* Mg2Pd6H (space group Fm-3m): r2SCAN Fermi-level density of states 0.71 per eV per atom
* LaP5 (space group P2_1/m), temperature: 600 K: r2SCAN frequency at 50% cumulative lattice thermal conductivity 54 cm-1, frequency at 90% cumulative lattice thermal conductivity 158 cm-1
* sinoite (Si2ON2), C substituting for O: HSE06 double acceptor level (-/2-) above Ev 4.95 eV, double acceptor level (-/2-) below Ec 1.64 eV
* Sr3Ge2As4 (space group C2/c): r2SCAN+rVV10 shifted to the HSE06 gap long-wavelength index of refraction 3.11, electronic contribution to the dielectric constant 9.64, refractive index at a wavelength of 589 nm 3.82, birefringence Δn at long wavelengths 0.214, optical anisotropy Δn (589 nm) 0.239, threshold energy for direct absorption of 1 per micrometer 1.66 eV
* Ba4CaCu2O6(CO3) (space group Amm2): HSE06 electronic contribution to the dielectric constant 3.72, RI 1.93, optical birefringence 0.111, normal-incidence reflectivity from ε∞ 0.101, electronic polarizability αe 30.9 Å³ per formula unit
* Ag2Zr(SeO3)2F2 (space group Cmce), Al on Zr's site: r2SCAN with HSE06 band edges (remark: further charges may be stable) ZPL (e⁻ capture at q = 0) 2.58 eV, lattice relaxation energy for electron capture by the 0 charge state 0.89 eV, average phonon energy for electron capture in charge state 0 52 meV, classical barrier for nonradiative electron capture in the 0 charge state 0.81 eV, peak emission energy Eem for electron capture at charge 0 (if radiative) 1.69 eV, luminescence band width at 300 K for capture of an electron by the defect with charge 0 0.58 eV
* HfSiO4 glass, vacancy on the O site, avg. over sites: HSE06 (remark: this method missed its lab check; a learned potential made the glass; only 1 of 12 sites gave a value) vertical trap level above the valence band edge for q = 0 → -1 6.27 eV, EC − Et, vertical transition 0 → -1 -0.23 eV
* beta-AgVO3 (space group Cm), (100) surface: r2SCAN surface energy 0.4 J m⁻²
* HoFeSi (space group P4/nmm): r2SCAN ε″ (interband, 3 eV) 10, ε″ (interband, 5 eV) 8.1
* Ir2S3 (space group R-3c), at 600 K: r2SCAN κL along a in a single 100 nm grain 8.6 W m-1 K-1, b-axis lattice thermal conductivity of a single 100 nm grain 8.6 W m-1 K-1, phonon thermal conductivity in the c direction inside one 100 nm grain 8.3 W m-1 K-1
* La4Ni3O8 (space group I4/mmm): r2SCAN+U root-mean-square displacement of La along one axis at 0 K 0.033 Å, root-mean-square displacement of Ni along one axis at 0 K 0.043 Å, root-mean-square displacement of O along one axis at 0 K 0.059 Å
* ordered CsLiMg0.5Zn0.5S2 (space group C222): PBEsol+D3(BJ) hole effective mass mh* harmonically averaged over directions 0.900 m_0, isotropic shear modulus μ (Hill approximation) 26.18 GPa, aggregate Young's modulus Y (VRH) 63.66 GPa, ω_max(Γ) of the simulation cell 495.0 cm-1, energy of mixing ΔE_mix (reference states: CsLiMgS2 and CsLiZnS2, both in space group I-4m2) 3.650 meV atom⁻¹, Poisson's ratio νH in the Hill approximation 0.216
* film of cubic MgS (100) on cubic CdS (100): r2SCAN+rVV10 work of separation 0.441 J m⁻², d_min (film–substrate) 2.65 Å, interface dipole potential step ΔV -0.623 eV
* LaPdGaAl2 (space group Imm2): r2SCAN reflectivity (450 nm) 50 %, reflectivity (550 nm) 54 %, reflectivity (633 nm) 60 %, reflectivity (650 nm) 60 %
* As2S5 (space group Fdd2): r2SCAN+rVV10 (remark: without LO-TO splitting) maximum zone-center phonon frequency (no LO-TO splitting) 507 cm-1
* smithsonite (ZnCO3) (space group R-3c), Li on Zn's site, in the growth that favours it most: r2SCAN with HSE06 band edges (remark: further charges may be stable) defect formation energy at mid-gap -0.52 eV
* BaCdAs2O7 (space group P-1): r2SCAN rms vibrational amplitude of Ba in the a direction at 298 K 0.115 Å, r.m.s. amplitude of vibration of barium parallel to the b axis at 298 K 0.093 Å, rms displacement of Ba along c at 298 K 0.094 Å, rms vibrational amplitude of Cd in the a direction at 298 K 0.087 Å, r.m.s. amplitude of vibration of cadmium parallel to the b axis at 298 K 0.135 Å, rms displacement of Cd along c at 298 K 0.089 Å
* Na2AgCeBr8 (space group P-1): r2SCAN+rVV10 E_above_hull 36 meV atom⁻¹, energy of cohesion 3.17 eV per atom, mass per unit volume 4.20 g/cm3
* RbBa2PaS5 (space group Immm): r2SCAN+rVV10 centre of gravity of the occupied Pa 5f states with respect to the top of the valence band -1.32 eV, per-atom electron population of the occupied S(3p) states 4.9, centre of gravity of the occupied S 3p states with respect to the top of the valence band -1.62 eV
* KTlGa2Br8 (space group R-3): r2SCAN+rVV10 average QTAIM atomic volume of K 22.9 Å³, average QTAIM atomic volume of Tl 34.9 Å³, average QTAIM atomic volume of Ga 12.5 Å³, average QTAIM atomic volume of Br 39.4 Å³
* AgSbTe (space group Pnma): r2SCAN+rVV10 mass per unit volume 6.05 g/cm3, formation energy with respect to competing phases 62 meV atom⁻¹, energy of cohesion 2.82 eV per atom, density of states at the Fermi level 0.07 per eV per atom
* FePt4Pd4 (space group I4/mmm), neutral C interstitial, 27-atom supercell: r2SCAN (remark: doubtful) total spin magnetic moment of the cell 18.06 μ_B
* Sc2IrZn (space group P4/mmm): r2SCAN ε″ (interband, 3 eV) 9.0, ε″ (interband, 5 eV) 14
* Al5P3S3 (space group Pmm2): r2SCAN (remark: without LO-TO splitting) maximum zone-center phonon frequency (no LO-TO splitting) 526 cm-1
* Li2GeO3 (space group Cmc21), Al on Ge's site: r2SCAN with HSE06 band edges ZPL (e⁻ capture at q = 0) 3.86 eV, lattice relaxation energy for electron capture by the 0 charge state 0.97 eV, average phonon energy for electron capture in charge state 0 71 meV, lower bound on the Huang–Rhys factor S for electron capture in charge state 0 13.7, classical barrier for nonradiative electron capture in the 0 charge state 2.15 eV, peak emission energy Eem for electron capture at charge 0 (if radiative) 2.89 eV
* MgZn4(Se2O4)(Se2O5)2(SeO3)2 (space group P1): HSE06 computed Eg (direct) 3.30 eV, computed band gap with SOC 3.28 eV
* Co2PtCu (space group P4mm), keeping the Co2NiCu lattice: PBEsol DOS within ~0.2 eV of EF 0.923 states/eV per atom, mean magnitude of the group velocity on the Fermi surface 3.429 10⁵ m/s, near-EF spin polarization -45.33 %, maximum atom-resolved spin moment 1.485 μ_B, M_orb for the most magnetic atomic species 0.048 μ_B
* CaMn2O4 (space group Pbcm): HSE06 total magnetic moment per atom 0.0 μB/atom
* MoCu3S4 (space group P-43m): r2SCAN DOS within ~0.4 eV of EF 0.371 states/eV per atom, near-EF spin polarization 81.80 %, maximum atom-resolved spin moment 0.598 μ_B
* ZnTiF6 (space group R-3), at 300 K: r2SCAN cubic anharmonic force as a percentage of the harmonic force at classical thermal displacements 19, percentage of the inverse lifetime of heat-carrying phonons due to four-phonon collisions 16, percent of lattice heat conduction due to interband phonon tunneling 12
* TiGaSi (space group Cmcm), ε = +1.6% along [010], all other strain components zero: HSE06 lowest zone-center optical phonon frequency (negative if imaginary) 101.1 cm-1
* Ba2Ga3Al4Si (space group P-4m2): r2SCAN K0 57 GPa